Computed values

## Cu₂BaO₂ [No. 141]
HSEsol results
computed min. direct gap: 2.49 eV
computed energy gap including spin-orbit interaction: 2.45 eV
ρ: 6.15 g/cm³
energy relative to competing phases: -36 meV atom⁻¹